DFT results

C12H12GdNaO12 in C2221 was studied in r2SCAN+rVV10, where its on-site magnetic moment m_Gd equals 6.87 μB.